DFT results

Within PET-OMat-S (machine-learned potential), Zn₃SO₂ (Cmc2₁) is found to have a unit cell volume of 350.2 Å³ and a number of atoms in the cell of 24.

Within r2SCAN meta-GGA, CaHgO₂ (R3̄m) is found to have a volume of the conventional unit cell (hexagonal axes, 12 atoms) of 207.0 Å³.

Hf₃As₄ (I4̄3d) was studied in mBEEF, where its unit-cell volume equals 513.8 Å³, its number of atoms in the cell equals 28 and its volume per atom equals 18.35 Å³.

V₅F₁₇ (C2/m) was studied in r2SCAN+U, where its cell volume (Z = 2) equals 789.8 Å³ and its volume per atom equals 17.95 Å³.

Within DFT (PBE), Ba2ErInSe3S2 (Cmc21) is found to have a cell volume (Z = 4) of 1051 Å³ and a volume per atom of 29.19 Å³.

Y₂ZnAl (Fm3̄m) was studied in DFT (PBEsol), where its unit cell volume equals 358.6 Å³ and its number of atoms in the cell equals 16.

Within HSE06 hybrid DFT, SrAu₂GaSn (I4̄m2) is found to have a volume of the unit cell of 235.7 Å³, a number of atoms in the cell of 10 and a volume per atom of 23.57 Å³.

Within r2SCAN meta-GGA, BaHoCu₂O₅ (P4/mmm) is found to have a cell volume (9 atoms) of 110.6 Å³.